Calculated properties

## Ba7Ir6O19 (C2/m)
r²SCAN results
net moment per formula unit: 0.00 μB

## GdKS₂ (R-3m, No. 166)
revPBE0 results
remark: other calculations of this phase find no net moment
net moment per formula unit: 7.0 μB

## TiCoGe (P31m, No. 157)
LDA results
net moment per formula unit: 0.00 μB

## Sr₃HfFe₂O₉ (P4/mmm, No. 123)
TM results
remark: another spin order may be lower
net moment per formula unit: 7.06 μB

## Sr₂CrNbO₆ (P6₃/mmc, No. 194)
r2SCAN+U results
net moment per formula unit: 0.00 μB

## LaZnGa (C2/m)
r²SCAN results
net moment per formula unit: 0.00 μB

## trinickel boride (Ni₃B) (Pnma, No. 62)
GGA-PBEsol results
net moment per formula unit: 0.00 μB

## Fe2Si (P-3m1)
GGA-PBEsol results
remark: other calculations of this phase find no net moment
net moment per formula unit: 2.00 μB

## GdCu₂O₄ (C2/c, No. 15)
r2SCAN+U results
net moment per formula unit: 0.00 μB

## CsRb₂MnF₆ (P-1, No. 2)
PBE+U results
remark: another spin order may be lower
net moment per formula unit: 4.0 μB

## Ag2PuCl6 (P21/c)
r2SCAN+rVV10 results
net moment per formula unit: 4.00 μB

## TlCuMgTe2 (I-4m2)
r2SCAN+rVV10 results
net moment per formula unit: 0.00 μB

## CuHg₂GaSe₄ (I-42m, No. 121)
HSEsol results
net moment per formula unit: 0.00 μB

## V2Cr3Ru (R-3m)
r2SCAN+SOC results
remark: another spin order may be lower
net moment per formula unit: 1.60 μB

## MgVPBr (P4/mmm, No. 123)
GGA-PBE results
net moment per formula unit: 0.00 μB

## Fe2As2O7 (C2/m)
LDA+SOC results
remark: another spin order may be lower
net moment per formula unit: 8.00 μB

## Ba₂SrWO₆ (C2/m, No. 12)
r²SCAN results
net moment per formula unit: 0.00 μB

## Fe2Ni3Al3 (Amm2)
HSE results
remark: another spin order may be lower
net moment per formula unit: 6.52 μB

## Li2Tl (R-3m)
r²SCAN results
net moment per formula unit: 0.00 μB

## HfNb₃C₄ (R-3m, No. 166)
r²SCAN results
net moment per formula unit: 0.00 μB

## Ba₃AuSn₂₂ (R3m, No. 160)
r²SCAN results
net moment per formula unit: 0.00 μB

## HfSnO₄ (Cmmm, No. 65)
r2SCAN+U results
net moment per formula unit: 0.00 μB

## rhenium triiodide (ReI₃) (P2₁/m, No. 11)
r2SCAN+rVV10 results
net moment per formula unit: 0.00 μB

## L12 Ni₃Fe (Pm-3m, No. 221)
r²SCAN results
net moment per formula unit: 5.25 μB